DFT results

Formula, Symmetry, Theory, Result
NiAs-type BeSe, -, PET-OMat-S (machine-learned potential), cell volume V (4 atoms) 59.71 Å³
In2GeTe4, "I-42m, No. 121", r²SCAN+rVV10, cell volume V (Z = 2) 500.2 Å³